Formula, Symmetry, Theory, Result
monoclinic CaHPO4, Cc, r2SCAN, unit cell volume 306.9 Å³; number of atoms in the cell 28
hexagonal MoSeTe, P-6m2, optB88-vdW, unit cell volume 145.0 Å³; number of atoms in the cell 6; volume per atom 24.16 Å³
hexagonal Zr3Ag4Ge2, P-62m, LDA, unit cell volume (Z = 1) 158.6 Å³
trigonal LaHfSbO6, P312, r2SCAN, unit cell volume 129.2 Å³; number of formula units Z 1
rhombohedral Au3Cu2, R-3m, PBEsol, "unit cell volume (hexagonal axes, 15 atoms) 225.8 Å³"
monoclinic TlGaSe2, Cc, r²SCAN+rVV10, unit cell volume 1774 Å³; number of formula units Z 16
SnGe2SiO8, C2/m, MS2, unit cell volume (24 atoms) 231.9 Å³
orthorhombic Tl2Ga2P2SbAs, Pmm2, PBE, unit cell volume 220.4 Å³; number of atoms in the cell 8; volume per atom 27.54 Å³
monoclinic Cu6Ga4S9, Cm, r2SCAN, unit cell volume (38 atoms) 682.9 Å³
ε-NbN, P63/mmc, TM, unit cell volume (8 atoms) 86.09 Å³
rhombohedral TiNb2Si2C5, R3m, r²SCAN+SOC, unit cell volume (hexagonal axes) 374.4 Å³; number of formula units Z 3
TiSiP2, Pm, r2SCAN, unit cell volume 60.42 Å³; number of formula units Z 1; volume per atom 15.10 Å³
trigonal Pu3I7Br, P3m1, r²SCAN+rVV10, unit cell volume (Z = 1) 472.9 Å³; volume per atom 42.99 Å³
rhombohedral CaZnO2, R-3m, MACE-MPA-0 (machine-learned potential), unit cell volume (hexagonal axes) 144.4 Å³; number of atoms in the cell 12
triclinic Mn2ScWO6, P1, r²SCAN+U, unit cell volume (Z = 1) 115.4 Å³
tetragonal MgRh2PdB, P4/mmm, PBEsol, unit cell volume (Z = 1) 67.86 Å³
VMoNbS6, Cm, rVV10, unit cell volume 334.7 Å³; number of atoms in the cell 18
cubic Sr2AuP, Fm-3m, PET-OMat-S (machine-learned potential), unit cell volume 433.7 Å³; number of atoms in the cell 16; volume per atom 27.11 Å³
NiPS3, C2/m, r²SCAN0, unit cell volume (20 atoms) 396.4 Å³
rhombohedral Mg2Sc3TiS8, R-3m, r2SCAN, "unit cell volume (hexagonal axes, Z = 3) 891.2 Å³; volume per atom 21.22 Å³"
Ba2SbZnN, P4/mmm, r2SCAN, unit cell volume 144.8 Å³; number of formula units Z 1
orthorhombic Cs2PtH3F3, Fmm2, r2SCAN, unit cell volume (Z = 4) 700.1 Å³
orthorhombic TiTaSiGe, Pmn21, PBE, unit cell volume (Z = 2) 129.4 Å³
monoclinic TbYSi2O7, C2, r2SCAN, unit cell volume 288.2 Å³; number of atoms in the cell 22; volume per atom 13.10 Å³